DFT results

When Cu3VSe2S2 (Cmm2) is calculated with r²SCAN, the unit-cell volume (16 atoms) is 328.8 Å³.
When Ti$_4$AlC$_3$ (P6$_3$/mmc, no. 194) is calculated with r²SCAN, the volume of the unit cell is 192.8 Å³ and the number of formula units Z is 2.
We ran LDA on ScAlN$_2$ (R3m, no. 160) and found that its volume of the unit cell (hexagonal axes) is 144.4 Å³ and its number of atoms in the cell is 12.
When Co$_3$CuAl$_2$ (P4mm, no. 99) is calculated with PBEsol, the conventional cell volume (Z = 1) is 68.18 Å³.
We ran BEEF-vdW on KY(CO$_3$)F$_2$ (Pm, no. 6) and found that its unit cell volume is 262.1 Å³ and its number of atoms in the cell is 16.
When Pt$_2$IBr$_3$ (P1, no. 1) is calculated with r²SCAN, the unit cell volume is 367.0 Å³ and the number of atoms in the cell is 12.
When Pd$_2$CuSn$_4$ (R-3m, no. 166) is calculated with PET-OMat-S (machine-learned potential), the cell volume (hexagonal axes) is 450.8 Å³ and the number of formula units Z is 3.
When strontium peroxide (C2/c, no. 15) is calculated with vdW-DF, the conventional cell volume is 194.9 Å³ and the number of formula units Z is 4.
We ran r²SCAN on RhScAl2S6 (R-3) and found that its unit-cell volume (hexagonal axes, 30 atoms) is 557.0 Å³.
When Zr25Pd3Ge12 (P63/mcm) is calculated with r²SCAN, the unit cell volume (80 atoms) is 1594 Å³.
When BaZr$_4$(AsO$_4$)$_6$ (R-3, no. 148) is calculated with r²SCAN, the unit cell volume (hexagonal axes, 105 atoms) is 1707 Å³.
We ran PET-MAD-S 1.6 (machine-learned potential) on InBP$_2$ (R3m, no. 160) and found that its cell volume V (hexagonal axes) is 218.0 Å³ and its number of formula units Z is 3.
When Li$_2$SnWO$_6$ (R3, no. 146) is calculated with PET-OMat-S (machine-learned potential), the unit cell volume (hexagonal axes, Z = 3) is 325.8 Å³.
When Cd$_2$Zn$_4$S$_2$TeSe$_3$ (C2, no. 5) is calculated with HSE06, the cell volume (24 atoms) is 533.0 Å³.
When copper(II) tantalate (P2$_1$/c, no. 14) is calculated with HSE06, the unit-cell volume is 205.7 Å³ and the number of formula units Z is 2.
When TaIrPtZn (I-4m2, no. 119) is calculated with r²SCAN, the volume of the unit cell (8 atoms) is 119.8 Å³.
We ran r²SCAN on TiIrGa$_5$ (P4/mmm, no. 123) and found that its conventional cell volume is 113.1 Å³ and its number of atoms in the cell is 7.
We ran MACE-MPA-0 (machine-learned potential) on antifluorite rubidium oxide (Fm-3m, no. 225) and found that its volume of the unit cell (Z = 4) is 318.0 Å³.
We ran r²SCAN+U on NaGaCr2O4 (P3m1) and found that its cell volume V is 888.0 Å³ and its number of formula units Z is 10.
We ran PBEsol on Sn$_2$CGe (P3m1, no. 156) and found that its volume of the conventional unit cell (4 atoms) is 89.32 Å³.
We ran r²SCAN on BaAuAs (P-6m2, no. 187) and found that its conventional cell volume is 82.79 Å³ and its number of formula units Z is 1.
We ran rigid-ion Morse (force field) on zirconium titanate (P2$_1$, no. 4) (remark: doubtful) and found that its volume of the unit cell (12 atoms) is 128.4 Å³.
When Ta$_4$Cr (I4/m, no. 87) is calculated with PBEsol, the volume of the conventional unit cell (Z = 2) is 164.2 Å³ and the volume per atom is 16.42 Å³.
We ran PBEsol on PbSi$_4$O$_9$ (C2, no. 5) and found that its unit-cell volume is 311.7 Å³ and its number of atoms in the cell is 28.